Formula  Symmetry  Case  Theory  Binding energy of one added Co atom [eV]  Volume that one added Co atom takes up [Å³]  Change of the cell's net moment with one Co atom added [μB]
rhombohedral Hf₂CN  R3̄m, rhombohedral  Co interstitial  OFR2  -5.23  14.7  0.00